r2SCAN+U predicts that rhombohedral FeSiP3O11 (R-3c) (temperature: 600 K) has a median free path ℓ of the phonons that carry heat of 11 nm, a median vg of heat-carrying phonons of 3.2 km s⁻¹ and a median heat-carrier lifetime of 3.9 ps.

r²SCAN gives Ba2WMoO8 (I-4) (at 600 K) a median free path ℓ of the phonons that carry heat of 9.0 nm, a median vg of heat-carrying phonons of 2.0 km s⁻¹ and a median heat-carrier lifetime of 3.6 ps.

r2SCAN+U gives orthorhombic MnSeO4 (Cmcm) (temperature: 600 K) a median free path ℓ of the phonons that carry heat of 7.3 nm, a median vg of heat-carrying phonons of 2.5 km s⁻¹ and a median heat-carrier lifetime of 2.8 ps.

r²SCAN gives orthorhombic K2PbO3 (potassium lead oxide) (Cmc21) (temperature: 300 K) a median free path ℓ of the phonons that carry heat of 9.4 nm, a median vg of heat-carrying phonons of 1.9 km s⁻¹ and a median heat-carrier lifetime of 4.8 ps.

r²SCAN gives orthorhombic NdBO3 (Pnma) (temperature: 600 K) a median free path ℓ of the phonons that carry heat of 6.4 nm, a median vg of heat-carrying phonons of 3.0 km s⁻¹ and a median heat-carrier lifetime of 2.1 ps.

r²SCAN predicts that RbY(SeO3)2 (Pnma) (at 300 K) has a median free path ℓ of the phonons that carry heat of 12 nm, a median vg of heat-carrying phonons of 1.9 km s⁻¹ and a median heat-carrier lifetime of 6.2 ps.

r2SCAN+rVV10 gives trigonal AlSiTe3 (P-31m) (temperature: 600 K) a median free path ℓ of the phonons that carry heat of 26 nm, a median vg of heat-carrying phonons of 2.1 km s⁻¹ and a median heat-carrier lifetime of 8.8 ps.

r2SCAN+rVV10 predicts that orthorhombic Au2BaSiSe4 (I222) (temperature: 600 K) has a median free path ℓ of the phonons that carry heat of 4.5 nm, a median vg of heat-carrying phonons of 1.1 km s⁻¹ and a median heat-carrier lifetime of 4.0 ps.

r²SCAN gives MoRu3 (P-6m2) (at 300 K) a median free path ℓ of the phonons that carry heat of 26 nm, a median vg of heat-carrying phonons of 2.1 km s⁻¹ and a median heat-carrier lifetime of 12 ps.

r²SCAN gives cubic Gd2Sn2O7 (gadolinium tin oxide) (Fd-3m) (temperature: 300 K) a median free path ℓ of the phonons that carry heat of 82 nm, a median vg of heat-carrying phonons of 3.3 km s⁻¹ and a median heat-carrier lifetime of 17 ps.

r2SCAN+U gives rhombohedral Sr3InCrO6 (strontium indium chromium oxide) (R-3c) (temperature: 600 K) a median free path ℓ of the phonons that carry heat of 15 nm, a median vg of heat-carrying phonons of 3.1 km s⁻¹ and a median heat-carrier lifetime of 3.8 ps.

r²SCAN predicts that monoclinic CuTi2O5 (copper titanium oxide) (C2/c) (temperature: 300 K) has a median free path ℓ of the phonons that carry heat of 20 nm, a median vg of heat-carrying phonons of 3.5 km s⁻¹ and a median heat-carrier lifetime of 5.0 ps.